{"formula": "Sr3Rh2Zn3", "sg": "Pnma", "xc": "r²SCAN", "cell volume V (Z = 4) [Å³]": 764.2}
{"formula": "YZr2Al6", "sg": "P6/mmm", "xc": "r²SCAN+SOC", "cell volume V [Å³]": 169.2, "number of atoms in the cell": 9, "volume per atom [Å³]": 18.80}
{"formula": "orthorhombic SrMg2Bi2", "sg": "Fmmm, No. 69", "xc": "Hartree-Fock", "cell volume V [Å³]": 679.2, "number of atoms in the cell": 20}
{"formula": "orthorhombic Ba2TiSnO6", "sg": "Pmm2, No. 25", "xc": "rigid-ion Morse (force field)", "remark": "doubtful", "cell volume V (Z = 1) [Å³]": 134.4}
{"formula": "rhombohedral In2CS", "sg": "R3m, No. 160", "xc": "LDA", "cell volume V (hexagonal axes) [Å³]": 241.5, "number of atoms in the cell": 12}
{"formula": "PbSe", "sg": "R-3m", "xc": "rev-vdW-DF2", "cell volume V (hexagonal axes, 6 atoms) [Å³]": 181.0}
{"formula": "InTaS3I", "sg": "Pca21", "xc": "r²SCAN+rVV10", "cell volume V (24 atoms) [Å³]": 667.9}
{"formula": "orthorhombic VCoGe", "sg": "Pnma, No. 62", "xc": "r²SCAN+rVV10", "cell volume V [Å³]": 149.7, "number of formula units Z": 4, "volume per atom [Å³]": 12.48}